bixbyite dysprosia was studied in DFT (r2SCAN) (remark: 4f levels left out), where its calculated band gap equals 4.5 eV. As measured, it has a band gap of 5.0 eV.

Within DFT (LDA), neutral V_{Cr} (site 1 of 2) in rhombohedral Cr₄SnSe₈ [R3̄m] (26-atom simulation cell, with respect to the elemental phases) (remark: doubtful: it includes the strain energy of another functional's geometry) is found to have a formation energy of 0.7 eV.

Within DFT (r2SCAN), orthorhombic SrAl₂SiO₃N₂ [P2₁2₁2₁] is found to have a bulk modulus of 126 GPa.

MgGa2Al6 [C2/m] was studied in DFT (r2SCAN), where its permittivity at 633 nm (ε1) equals -55 and its permittivity at 633 nm (ε2) equals 31.

The (001) surface of NiAl4GeO9 [P-1] was studied in r2SCAN+U, where its surface energy equals 1.5 J/m².

orthorhombic MgCdSSe [Pmm2] (-0.8% isotropic strain within the (010) plane) was studied in DFT (r2SCAN), where its energy relative to the unstrained cell equals 0.987 meV/atom and its mean in-plane stress, positive in tension equals -0.677 GPa.

Within r2SCAN+SOC, FrRb2I2Br [Cm] (remark: doubtful: it includes the strain energy of another functional's geometry) is found to have a formation energy of -1.9 eV per atom.

tetragonal Hf₂VIn [P4/mmm] was studied in DFT (PBEsol), where its density of states within about 0.2 eV of the Fermi level equals 1.041 states/eV per atom and its mean Fermi velocity equals 2.872 10⁵ m/s.

P-1 Te3SeO8(001) on P4/nmm LaOF(100) was studied in r2SCAN+rVV10, where its work of separation equals 0.51 J/m², its shortest distance across equals 1.74 Å and its interface dipole equals 1.26 eV.

tetragonal Ni₂IrGe [P4/mmm] was studied in DFT (r2SCAN), where its absorption of a small sphere in water (400 to 700 nm) equals 11 μm²/μm³ and its absorption of a small sphere in water (700 to 1350 nm) equals 3.2 μm²/μm³.

tetragonal Zr₂Mn₅Sn₃ [P4/nmm] was studied in DFT (r2SCAN), where its volume equals 19 Å³ per atom.

orthorhombic HfZr₃C₂N₂ [Cmmm] was studied in PET-OMAD-S (machine-learned potential), where its volume equals 12 Å³ per atom.

Within r2SCAN+U shifted to the HSE06 gap, tetragonal Li₆FeBr₈ [I4/mmm] is found to have a refractive index at long wavelengths of 1.84, an electronic permittivity of 3.37, a refractive index at 589 nm of 1.87, a Abbe number of 35, an onset of direct absorption at 1 per μm of 4.49 eV and a calculated onset above band gap of 0.62 eV.

the trigonal Li₁₂Ni₉Al₂₆Si (112̄0) surface [P3̄m1] (non-spin-polarized) was studied in r2SCAN+rVV10, where its surface energy equals 1.1 J/m².

Within DD-RSH-CAM, Mg_{La} in monoclinic LaBi₃Se₆ [P2₁/m] is found to have a transition level above valence band (+1/-1) of 0.46 eV and a transition level below conduction band (+1/-1) of 1.12 eV.

monoclinic Sr₅Ga₂ [C2/c] was studied in DFT (r2SCAN), where its resistivity times mean free path along worst axis equals 103 ×10⁻¹⁶ Ω m² and its spin polarisation of current equals 71 %.